PBE+D3 gives tetragonal Zn3P2S8 in P-4n2, no. 118 a volume of the conventional unit cell (Z = 2) of 540.0 Å³. DFT (PBEsol) gives Mn2Zn2N in P4/mmm a volume of the conventional unit cell of 60.88 Å³, a number of atoms in the cell of 5 and a volume per atom of 12.18 Å³. PET-MAD-S 1.6 (machine-learned potential) gives rhombohedral Sr4N2HCl in R-3m, no. 166 a volume of the conventional unit cell (hexagonal axes) of 516.3 Å³ and a number of atoms in the cell of 24. r2SCAN+rVV10 gives cubic Cs2TaCl6 in Fm-3m, no. 225 a volume of the conventional unit cell (Z = 4) of 1067 Å³. MACE-MPA-0 (machine-learned potential) predicts that In3AuAl3Ge2 in P-62m has a volume of the conventional unit cell of 188.4 Å³ and a number of atoms in the cell of 9. SevenNet-l3i5 (machine-learned potential) gives cubic TaAg3 in Pm-3m, no. 221 a volume of the conventional unit cell of 71.47 Å³ and a number of atoms in the cell of 4. r2SCAN meta-GGA gives monoclinic Cs3GaS3 in C2/m, no. 12 a volume of the conventional unit cell (Z = 4) of 995.1 Å³ and a volume per atom of 35.54 Å³. SCAN predicts that BaCa2Mg in Fm-3m has a volume of the conventional unit cell (16 atoms) of 614.6 Å³ and a volume per atom of 38.41 Å³. DFT (PBEsol) predicts that monoclinic Pt9Ag5Au in Cm, no. 8 has a volume of the conventional unit cell of 465.4 Å³, a number of formula units Z of 2 and a volume per atom of 15.51 Å³. HSE12s gives hexagonal ScHfN in P-6m2, no. 187 a volume of the conventional unit cell (6 atoms) of 92.87 Å³ and a volume per atom of 15.48 Å³. SCAN+rVV10 predicts that orthorhombic PdRh2 in Immm, no. 71 has a volume of the conventional unit cell of 83.07 Å³ and a number of formula units Z of 2. r2SCAN meta-GGA gives hexagonal barium vanadium sulfide a volume of the conventional unit cell of 224.3 Å³ and a number of formula units Z of 2. r2SCAN meta-GGA gives LiCaGaN2 in P21/c a volume of the conventional unit cell of 234.2 Å³ and a number of atoms in the cell of 20. DFT (PBEsol) predicts that Cu2ClI in R-3m has a volume of the conventional unit cell (hexagonal axes) of 231.5 Å³, a number of formula units Z of 3 and a volume per atom of 19.29 Å³. HSE06 hybrid DFT gives monoclinic IrAl in Pm, no. 6 a volume of the conventional unit cell of 112.9 Å³ and a number of formula units Z of 4. DFT (PBE) predicts that hexagonal TbHf2B6 in P6/mmm, no. 191 has a volume of the conventional unit cell (Z = 1) of 96.12 Å³. DFT (PBEsol) predicts that cubic LaIn3 in Pm-3m, no. 221 has a volume of the conventional unit cell of 103.8 Å³ and a number of atoms in the cell of 4. DFT-LDA gives Hf3Ru3BiAsP in P-6 a volume of the conventional unit cell (9 atoms) of 147.7 Å³ and a volume per atom of 16.41 Å³. HSE06 hybrid DFT predicts that orthorhombic CrMo2Ir6Zn3 in Cmmm, no. 65 has a volume of the conventional unit cell of 332.4 Å³ and a number of atoms in the cell of 24. r2SCAN meta-GGA predicts that hexagonal Li6AlSi2 in P-6m2, no. 187 has a volume of the conventional unit cell (9 atoms) of 134.5 Å³. BEEF-vdW gives tetragonal V2MoWO10 in P-4, no. 81 (remark: not the ground state; doubtful: it relaxed to a cell whose proportions differ from the given one's by over 8%) a volume of the conventional unit cell (14 atoms) of 214.5 Å³ and a volume per atom of 15.32 Å³. DFT (PBE) gives orthorhombic Lu2IrCoC2 in Pmmm, no. 47 a volume of the conventional unit cell (Z = 1) of 90.05 Å³. r2SCAN+rVV10 gives Sn2PtSe5S in Cm a volume of the conventional unit cell of 444.5 Å³, a number of atoms in the cell of 18 and a volume per atom of 24.69 Å³. DFT-LDA gives fluorite-type cobalt disilicide a volume of the conventional unit cell of 147.7 Å³, a number of formula units Z of 4 and a volume per atom of 12.31 Å³. PET-MAD-S 1.6 (machine-learned potential) predicts that rhombohedral PbSi7C3Ge5 in R3m, no. 160 has a volume of the conventional unit cell (hexagonal axes) of 867.1 Å³ and a number of formula units Z of 3. r2SCAN+rVV10 gives TlICl in I4/mmm a volume of the conventional unit cell (Z = 4) of 509.9 Å³. PET-OMat-S (machine-learned potential) gives VPt2Ag in P4/mmm a volume of the conventional unit cell (Z = 1) of 61.62 Å³. r2SCAN+rVV10 gives SbSe2 in C2/m a volume of the conventional unit cell (12 atoms) of 353.5 Å³ and a volume per atom of 29.46 Å³. DFT (PBEsol) gives trigonal Y2HfN3 in P-3m1, no. 164 a volume of the conventional unit cell (Z = 1) of 78.82 Å³. AM05 gives cubic Cs2Se (caesium selenide) in Fm-3m, no. 225 a volume of the conventional unit cell (12 atoms) of 598.7 Å³ and a volume per atom of 49.89 Å³. r2SCAN meta-GGA gives KAgPtF6 in P3m1 a volume of the conventional unit cell (Z = 1) of 122.9 Å³ and a volume per atom of 13.65 Å³. r2SCAN meta-GGA predicts that monoclinic SnPbGe2 in Pm, no. 6 has a volume of the conventional unit cell of 241.0 Å³, a number of formula units Z of 2 and a volume per atom of 30.12 Å³.